At the DFT-r2SCAN level, Sr<sub>2</sub>Ir<sub>3</sub>Ge<sub>5</sub> in Ibam, no. 72 shows a calculated E<sub>g</sub> (with SOC) of 0.00 eV.
According to LAK, Sr<sub>3</sub>SSe<sub>2</sub> in P-3m1, no. 164 (ε_[1-100] = -0.5%, uniaxial) has a volume per atom of 30.3 A^3/atom.
According to r²SCAN + SOC, D019 Fe<sub>3</sub>Sn has a MAE density of 1.15 MJ/m³, an E<sub>MCA</sub> of 0.14 meV per magnetic atom, a magnetocrystalline anisotropy field μ₀H_A of 1.8 T, a magnetic hardness parameter κ of 0.73, a theoretical maximum energy product of 539 kJ/m³ and a magnetization due to electron spin of 1.65 T. When it is measured, the magnetic anisotropy constant is 1.8 MJ/m³ (magnitude only; easy-plane anisotropy, oriented powder, from anisotropy field) and the saturation magnetisation is 1.48 T (300 K).
At the DFT-PBEsol level, Li<sub>3</sub>TaNb<sub>2</sub>Co<sub>3</sub>Al<sub>3</sub> in Imm2, no. 44 (ordering with Imm2 symmetry, 100% of pairs unlike) shows a volume per atom of 12.8 A^3/atom.
At the DFT-HSE06 level, LiHI<sub>3</sub> in P-1, no. 2 shows a calculated direct band gap of 2.74 eV, a calculated E<sub>g</sub> (with SOC) of 2.26 eV and a calculated lowest direct energy gap with spin–orbit effects of 2.54 eV.
At the DFT-r2SCAN level, Y<sub>3</sub>MgSc<sub>3</sub>Se<sub>8</sub> in R-3m, no. 166 shows a distance between the nearest scandium and selenium atoms of 2.74 angstrom, a distance between the nearest magnesium and selenium atoms of 2.75 angstrom and a distance between the nearest yttrium and selenium atoms of 2.85 angstrom.
At the r²SCAN+U level, RbK2PuBr6 in P21/c, No. 14 shows a site-projected magnetic moment of Pu of 4.81 μ_B.
At the DFT-r2SCAN level, Pt<sub>7</sub>AlSi<sub>2</sub> in I4/mmm, no. 139 shows a single-crystal elastic constant C11 of 320 GPa, a single-crystal elastic constant C12 of 212 GPa, a single-crystal elastic constant C13 of 180 GPa, a single-crystal elastic constant C33 of 333 GPa, a single-crystal elastic constant C44 of 69.8 GPa and a single-crystal elastic constant C66 of 136 GPa.